Task: estimate the r²SCAN+rVV10 with HSE06 band edges result for selenium on the cadmium site (Se_Cd) in ordered Cd0.25Zn0.75Se in Amm2, No. 38 (remark: further charges may be stable).
Answer: N_unpaired (q = +2) 0.00, N_unpaired (q = +1) 1, N_unpaired (q = 0) 0.00 and N_unpaired (q = -2) 0.00

Q: What does r2SCAN meta-GGA give for Ta2MnCo9 in P4/mmm, No. 123?
A: The magnitude of the Mn quadrupole coupling constant is 5.33 MHz and the highest-frequency Mn NQR line is 1.60 MHz.

Q: What does r²SCAN+rVV10 give for CmPS3 in P212121, No. 19?
A: The volume is 20.8 Å3/atom.

Task: estimate the HSE12+SOC result for a film, in (010) orientation, of PbO2 (~15 Å thick).
Answer: ionization energy 8.85 eV

Task: estimate the r2SCAN meta-GGA result for Ca2PdPt4Sb3 in P-4m2, No. 115.
Answer: bulk resistivity times mean free path along the axis where the product is largest 37.0 ×10⁻¹⁶ Ω m²

Task: estimate the r2SCAN meta-GGA result for Ga4GeAs3 in I-42m, No. 121.
Answer: volume 22.9 Å3/atom

Q: What does r2SCAN meta-GGA give for Zr2FeZn in P4/mmm, No. 123?
A: The local magnetic moment on Zr is -0.45 μB, the local magnetic moment on Fe is 2.06 μB and the local magnetic moment on Zn is -0.04 μB.

Q: What does r2SCAN meta-GGA give for GaRhF6 in R-3, No. 148 (for T = 300 K)?
A: The frequency below which phonons contribute 50% of κL is 76 cm⁻¹ and the frequency below which phonons contribute 90% of κL is 164 cm⁻¹.

Task: estimate the r2SCAN meta-GGA result for B11 TiAu in P4/nmm (at 600 K) (remark: metallic, and in good metals electrons carry most of the heat; by r2SCAN, their part is 46 W/(m K) at 300 K; the lattice part leaves out scattering by electrons, so may be too high).
Answer: lattice thermal conductivity along the a axis within a single 100 nm grain 3.9 W/(m K), lattice thermal conductivity along the b axis within a single 100 nm grain 3.9 W/(m K) and phonon thermal conductivity in the c direction inside one 100 nm grain 2.6 W/(m K)

Q: What does r2SCAN meta-GGA give for Co2RhIr in I-4m2, No. 119?
A: The total DOS at the Fermi energy calculated with SOC is 1.11 per eV per atom and the binding energy per atom relative to free atoms (SOC included) is 5.17 eV atom⁻¹.

Task: estimate the r2SCAN meta-GGA result for Hf2Cu on InGaP2(001).
Answer: interfacial energy γ -0.74 J/m²

Q: What does r2SCAN meta-GGA give for MoNiP8 in P-31c, No. 163?
A: The shear modulus of elasticity is 114 GPa and the tensile modulus is 271 GPa.

Task: estimate the r2SCAN meta-GGA result for CaSnB12 in Fm-3m, No. 225.
Answer: computed Eg^dir 0.49 eV and computed Eg^SOC 0.49 eV

Q: What does r2SCAN meta-GGA give for Y2ScPt6Pd3 in C2/m, No. 12 ((010) biaxial strain, ε = +1.5%)?
A: The near-Fermi-level density of states (DOS, window half-width ≈ 0.4 eV) is 0.651 states/eV per atom, the strain energy per atom is 7.033 meV per atom and the average of the two in-plane principal stresses (tension taken as positive) is 4.380 GPa.

Q: What does r2SCAN meta-GGA give for Ga2AlPAs2 in I-4m2 (at 0.5 GPa)?
A: The softest optical mode frequency at q = 0 (negative if unstable) is 85.55 cm⁻¹, the κl,avg (300 K) is 45.74 W/(m K), the lattice thermal conductivity κ⊥ (normal to c) at room temperature is 50.88 W/(m K) and the isotopically pure lattice thermal conductivity κ_pure at room temperature, averaged over x, y and z is 47.01 W/(m K).

Q: What does HSE06 hybrid DFT give for Pd8Ni3Pt in P1, No. 1 (-1.6% uniaxial deformation along [100])?
A: The near-Fermi-level density of states (DOS, window half-width ≈ 0.4 eV) is 0.400 states/eV per atom, the near-EF spin polarization is -37.66 % and the largest local spin magnetic moment μ_spin is 1.466 μB.

Q: What does r2SCAN meta-GGA give for Ni2Rh in Cmcm, No. 63?
A: The magnetization M is 0.90 μB per atom.

Task: estimate the PET-MAD-S 1.6 (machine-learned potential) result for Ta3In in P4/mmm.
Answer: formation energy per atom 0.03 eV atom⁻¹

Task: estimate the r2SCAN meta-GGA result for Hf2Bi in I4/mmm, No. 139.
Answer: zz component of the Hf electric-field-gradient tensor in its principal axis system -7.73 ×10²¹ V/m², EFG asymmetry (Hf) 0.00, magnitude of the Hf quadrupole coupling constant 630 MHz, highest-frequency Hf NQR line 135 MHz, zz component of the Bi electric-field-gradient tensor in its principal axis system 24.2 ×10²¹ V/m² and EFG asymmetry (Bi) 0.00

Task: estimate the HSE06 hybrid DFT result for YMgNpO6 in P-31c, No. 163.
Answer: computed energy gap 2.94 eV

Task: estimate the r2SCAN meta-GGA result for KBS2O8 in P4/ncc, No. 130.
Answer: phonon cut-off frequency ν_max 1422 cm⁻¹, highest LO phonon frequency at Γ 1422 cm⁻¹, phonon band centre 560 cm⁻¹, Debye characteristic temperature from the first moment of the phonon spectrum 1075 K, width of the widest forbidden frequency range between phonon bands 115 cm⁻¹ and ZPE 104.2 meV per atom

Task: estimate the r2SCAN meta-GGA result for RhIn3 in Pnma.
Answer: average interband ε₂ between 800 and 2500 nm 32

Q: What does SCAN give for Cu2SnTe3 in Imm2 (at 4.5 GPa)?
A: The near-Fermi-level density of states (DOS, window half-width ≈ 0.2 eV) is 0.082 states/eV per atom.

Task: estimate the r²SCAN with HSE06 band edges result for interstitial hydrogen (H_i) in B1 SrO (at the allowed chemical potentials that minimize its formation energy).
Answer: formation energy ΔEf with the Fermi level at the center of the bandgap 1.16 eV

Task: estimate the HSE06 hybrid DFT result for a chemically disordered alloy of CdGe0.875Si0.125P2 in I-42d, No. 122.
Answer: energy gap to the conduction band edge at the zone-boundary point k = (0.5, 0.5, 0) 2.02 eV

Task: estimate the r²SCAN shifted to the HSE06 gap result for Na2LiPaS4 in P2/m, No. 10.
Answer: principal refractive index at 589 nm (axis inclined 48° to c) 2.22, b-axis refractive index at 589 nm 2.43 and index of refraction at 589 nm along a principal axis tilted 30° from a 2.51

Q: What does HSE06+SOC give for holes in PbPo in Fm-3m?
A: The Seebeck coefficient (1e+18 cm⁻³ doping, 300 K) is 68 μV K⁻¹, the Seebeck coefficient (1e+19 cm⁻³ doping, 300 K) is 91 μV K⁻¹, the Seebeck coefficient (1e+20 cm⁻³ doping, 300 K) is 104 μV K⁻¹ and the Seebeck coefficient (1e+21 cm⁻³ doping, 300 K) is 29 μV K⁻¹.

Q: What does r2SCAN meta-GGA give for VCo4Ge2 in R-3m, No. 166?
A: The magnetization M is 0.00 μB per atom.

Q: What does r2SCAN meta-GGA give for CaMg2In3 in P63/mmc, No. 194?
A: The CIELAB lightness L* is 91, the CIELAB a* is 1, the b* value is 1 and the C* is 2.

Task: estimate the r2SCAN meta-GGA result for Ga2B5P6Sb in R3m, No. 160.
Answer: a-axis length 3.463 Å and lattice constant c 60.26 Å

Q: What does r²SCAN+rVV10 give for ordered K0.5Na0.5MgCl3 in C2/c, No. 15?
A: The effective mass of electrons at an angle of 3° to the crystallographic c axis is 0.43 m_0 and the conduction-band effective mass normal to that direction is 0.47 m_0.

Task: estimate the HSE06+SOC result for electrons in Sr2P2Se6 in P21/c.
Answer: Seebeck coefficient (1e+18 cm⁻³ doping, 300 K) -625 μV K⁻¹, Seebeck coefficient (1e+19 cm⁻³ doping, 300 K) -427 μV K⁻¹, Seebeck coefficient (1e+20 cm⁻³ doping, 300 K) -232 μV K⁻¹ and Seebeck coefficient (1e+21 cm⁻³ doping, 300 K) -76 μV K⁻¹